| Crystal | Symmetry | Theory | Remark | Result |
|---|---|---|---|---|
| ordered CaAuAs0.25P0.75 | Imm2, #44 | GGA-PBEsol | - | conventional cell volume 495.3 Å³; number of atoms in the cell 24 |
| coloradoite (HgTe) | - | HSE | - | conventional cell volume (Z = 4) 282.8 Å³ |
| Mg3Pt2Au | P4/mmm | r²SCAN | - | conventional cell volume (Z = 1) 96.66 Å³ |
| AgIn2Sn | P-3m1, #164 | r²SCAN | - | conventional cell volume 103.2 Å³; number of formula units Z 1; volume per atom 25.80 Å³ |
| AgAlBr6Rb2 | Fm-3m, #225 | PBEsol+D3(BJ) | - | conventional cell volume (40 atoms) 1151 Å³ |
| alpha-GeO3Sr | - | r²SCAN | - | conventional cell volume 961.2 Å³; number of atoms in the cell 60 |
| α-quartz SiO2 | P3221 | rigid-ion Morse (force field) | - | conventional cell volume 114.1 Å³; number of atoms in the cell 9; volume per atom 12.68 Å³ |
| Au2CoSn | Fm-3m, #225 | optPBE-vdW | not the ground state | conventional cell volume 291.7 Å³; number of formula units Z 4; volume per atom 18.23 Å³ |